First-principles data

Q: What does hybrid DFT (HSE06) give for Ag3BiF7 (space group #8)?
A: The calculated smallest direct gap is 0.77 eV and the calculated SOC-corrected band gap is 0.73 eV.

Q: What does hybrid DFT (HSE06) give for NaTlSiO4 (space group Pnma)?
A: The calculated smallest direct gap is 2.96 eV, the calculated SOC-corrected band gap is 2.90 eV and the calculated lowest direct bandgap including spin-orbit interaction is 2.96 eV.

Q: What does hybrid DFT (HSE06) give for Na3Sc3IrO8 (space group #166)?
A: The calculated smallest direct gap is 1.63 eV.

Task: estimate the hybrid DFT (HSE06) result for AlAs (space group #186).
Answer: calculated smallest direct gap 2.73 eV
In experiments on AlAs (F-43m), the smallest direct gap is 3.1 eV.